TaTiRu4Rh2 in P4/mmm was studied in BEEF-vdW, where its formation energy from the elements equals -0.33 eV per atom. Within DFT-HSE06, Mn₂P₅O₁₆ in P2/c, no. 13 is found to have a computed lowest direct bandgap of 0.29 eV. Y₅RuZn₄ in P4/mmm, no. 123 was studied in DFT-r2SCAN, where its absorptive part ε_2 of the interband dielectric function averaged from 800 to 2500 nm equals 19. In(101) bonded to Sr-terminated SrHfO₃(101) (orthorhombic perovskite type) was studied in r2SCAN+rVV10 with HSE06 band edges, where its n-type Schottky barrier height equals 2.26 eV.